Computed values

| crystal | space group | theory | result |
|---|---|---|---|
| C14 ZrAl2 | #194 | revTPSS | conventional cell volume (12 atoms) 209.1 Å³; volume per atom 17.42 Å³ |
| ordered Mg0.4Hg0.2Zn0.4Te | #160 | PBEsol+D3(BJ) | conventional cell volume (hexagonal axes) 907.7 Å³; number of atoms in the cell 30 |
| Ta2Ni2H3 | #115 | r2SCAN meta-GGA | conventional cell volume (Z = 1) 64.12 Å³; volume per atom 9.160 Å³ |
| Sr3SbI3 | Pm-3m | r2SCAN+rVV10 | conventional cell volume 292.5 Å³; number of atoms in the cell 7 |
| Ta6O | #12 | HSE06 hybrid DFT | conventional cell volume (Z = 2) 227.4 Å³ |
| LiAcHf2N4 | #63 | r2SCAN meta-GGA | conventional cell volume (32 atoms) 408.0 Å³ |
| BaB2C6 | #66 | r2SCAN meta-GGA | conventional cell volume 485.3 Å³; number of atoms in the cell 36; volume per atom 13.48 Å³ |
| Mn | #191 | PET-OMat-S (machine-learned potential) | conventional cell volume 32.32 Å³; number of atoms in the cell 3; volume per atom 10.77 Å³ |
| Si2O3(OH)2 | #37 | r2SCAN+rVV10 | conventional cell volume 421.9 Å³; number of atoms in the cell 36 |
| pyrochlore Nd2Zr2O7 | - | r2SCAN+D4 | conventional cell volume 1221 Å³; number of formula units Z 8 |
| ordered CaCl1.5Br0.5 | #187 | PBEsol+D3(BJ) | conventional cell volume 200.0 Å³; number of atoms in the cell 6 |
| SnCd3Se2Te2 | #12 | DFT (PBEsol) | conventional cell volume 408.5 Å³; number of formula units Z 2; volume per atom 25.53 Å³ |
| Cu2Ag5 | #12 | HSE06 hybrid DFT | conventional cell volume (Z = 2) 226.6 Å³ |
| MgCd3Te4 | #121 | AM05 | conventional cell volume 555.3 Å³; number of formula units Z 2 |
| BaDy2CuO5 | #62 | HSE06 hybrid DFT | conventional cell volume 490.3 Å³; number of atoms in the cell 36 |
| Li2RhGa | #216 | HSE06 hybrid DFT | conventional cell volume 209.9 Å³; number of atoms in the cell 16 |
| Ta2Rh2In | #139 | PET-OMAD-S (machine-learned potential) | conventional cell volume (10 atoms) 165.8 Å³ |
| Ba2AmB6O12 | #148 | r2SCAN meta-GGA | conventional cell volume (hexagonal axes, 63 atoms) 840.4 Å³ |
| Ba5Hf2S11 | #2 | r2SCAN meta-GGA | conventional cell volume 1020 Å³; number of formula units Z 2 |
| Cu2VS4 | P-42m | rVV10 | conventional cell volume 147.3 Å³; number of atoms in the cell 7 |
| Al3PN2 | #36 | CHGNet 0.3.0 (machine-learned potential) | conventional cell volume 319.2 Å³; number of atoms in the cell 24 |
| La2ZnVO6 | #123 | DFT (PBEsol) | conventional cell volume 116.9 Å³; number of atoms in the cell 10 |
| Gd3InO | Pm-3m | DFT (PBEsol) | conventional cell volume (Z = 1) 108.9 Å³ |
| NaRbNbSe2 | #156 | PET-OMat-S (machine-learned potential) | conventional cell volume 142.9 Å³; number of formula units Z 1; volume per atom 28.59 Å³ |